Compound	Symmetry	Method	Result
Hf₂Zr₁₀AlGaSb₄	Imm2, #44	hybrid DFT (HSE06)	unit cell volume 785.2 Å³; number of formula units Z 2
Hf₂PdNi₃Al₂	P3m1, #156	DFT (r2SCAN)	unit cell volume (Z = 1) 118.6 Å³; volume per atom 14.83 Å³
hexagonal ZrO	-	BLYP	volume of the unit cell (Z = 3) 81.59 Å³; volume per atom 13.60 Å³
CdZnSSe	P3m1, #156	DFT-LDA	cell volume V 271.1 Å³; number of formula units Z 3
NaAgNb₂O₆	R3, #146	DFT (r2SCAN)	volume of the unit cell (hexagonal axes, Z = 3) 363.9 Å³
ZrAg	R3̄m, #166	DFT (PBEsol)	unit cell volume (hexagonal axes, 6 atoms) 115.3 Å³
TiPtAg	I4mm, #107	DFT (PBEsol)	unit cell volume (Z = 2) 94.74 Å³
Cs2TaNbO6	Amm2	DFT (PBEsol)	volume of the conventional unit cell 305.1 Å³; number of formula units Z 2; volume per atom 15.26 Å³
GaAl2In2Sb5	Cm	PET-OMAD-S (machine-learned potential)	unit-cell volume (20 atoms) 620.8 Å³; volume per atom 31.04 Å³
ScCrIrO6	P-31c	DFT (r2SCAN)	conventional cell volume 196.2 Å³; number of atoms in the cell 18
CsRb₂Au₃Sb₂	R3̄m, #166	r2SCAN+D3(BJ)	cell volume (hexagonal axes) 799.6 Å³; number of formula units Z 3
PtMoO₄	C2/c, #15	DFT (r2SCAN)	conventional cell volume (Z = 4) 331.7 Å³
TiN	R3m, #160	DFT (r2SCAN)	conventional cell volume (hexagonal axes) 115.1 Å³; number of atoms in the cell 12; volume per atom 9.590 Å³
NaOs₃O₉	P3̄m1, #164	DFT (PBEsol)	volume of the conventional unit cell 159.4 Å³; number of formula units Z 1; volume per atom 12.26 Å³
Sc4CoNi2Rh	R-3m	DFT (r2SCAN)	unit cell volume (hexagonal axes, Z = 3) 383.3 Å³
Y₂CuO₂	I4/mmm, #139	hybrid DFT (HSE06)	unit cell volume (10 atoms) 178.0 Å³